Crystal & Symmetry & Case & Theory & Remark & Result \\
\hline
YScSi & No. 139 & (100) face, 8.3 Å film & GGA-PBEsol & - & work function 3.23 eV \\
CuCo11O16 & P2/m & - & r²SCAN+U & - & bulk over shear modulus 2.52; longitudinal sound speed 7.39 km/s; transverse sound speed 3.77 km/s; mean sound speed 4.22 km/s; Debye temperature 593 K; minimum lattice thermal conductivity 1.8 W/(m K) \\
cubic NaCl (110) on top of orthorhombic YScO₃ (100) & - & - & r²SCAN+rVV10 & - & work of separation 0.924 J/m²; shortest distance across 2.18 Å; interface dipole -0.769 eV \\
PdSnS₄ & No. 10 & - & r²SCAN+rVV10 & - & electrons per atom (filled shells, Pd 4d) 8.5; band centre from the valence band top (filled shells, Pd 4d) -3.96 eV; electrons per atom (filled shells, Sn 5s) 1.2; band centre from the valence band top (filled shells, Sn 5s) -7.78 eV; electrons per atom (filled shells, Sn 5p) 2.0; electrons per atom (filled shells, S 3p) 4.5 \\
CsUZrTe5 & Pmma & - & r²SCAN+rVV10 & - & elastic constant (C44) 8.5 GPa; elastic constant (C55) 21.2 GPa; elastic constant (C66) 9.7 GPa \\
TlCaFe₂Br₈ & No. 1 & - & HSE06 & - & sizes of the largest moments within atomic spheres (Fe) 3.92 μB; sizes of the largest moments within atomic spheres (Br) 0.17 μB \\
Rb3Sm2HoTe6 & C2/m & - & HSE06 & 4f levels left out & calculated band gap 1.92 eV \\
BaInGeF & No. 156 & temperature: 300, grain: 20, mass of: F, mass: 1.0 & Boltzmann equation in r²SCAN, with F's mass set to 1 & - & share of the lattice thermal conductivity that is tunnelling between modes at 300 K by the Boltzmann equation in r2SCAN, with one element's mass changed 5.28 %; share of the heat-carrying phonons' scattering that is by four-phonon collisions at 300 K by the Boltzmann equation in r2SCAN, with one element's mass changed 23.7 %; free path beyond which half of the heat is carried at 300 K by the Boltzmann equation in r2SCAN, with one element's mass changed 13.6 nm; lattice thermal conductivity along a at 300 K by the Boltzmann equation in r2SCAN, with one element's mass changed 2.43 W/(m K); lattice thermal conductivity along b at 300 K by the Boltzmann equation in r2SCAN, with one element's mass changed 2.43 W/(m K); lattice thermal conductivity along c at 300 K by the Boltzmann equation in r2SCAN, with one element's mass changed 1.12 W/(m K) \\